r²SCAN+U predicts that FeSn(PO4)2 (P21/m) (at 300 K) has a lattice thermal conductivity (k_L) of 5.8 W/(m·K), a monoisotopic lattice thermal conductivity of 5.8 W/(m·K), a polycrystalline lattice thermal conductivity (100 nm grain size) of 3.6 W/(m·K), a lattice component of thermal diffusivity of 2.6 mm²/s, a heat capacity at constant volume (C_v) of 2.26 MJ/(m³ K) and a heat-capacity-weighted relative anharmonic linewidth (% of phonon frequency) of 1.8.
r²SCAN+rVV10 predicts that C10H13NO5Rh (P-1) has a nearest-neighbour H–O distance of 0.98 Å, a nearest-neighbour H–C distance of 1.08 Å, a nearest-neighbour C–O distance of 1.26 Å, a nearest-neighbour N–C distance of 1.34 Å, a shortest C–C bond length of 1.38 Å and a nearest-neighbour Rh–O distance of 2.04 Å.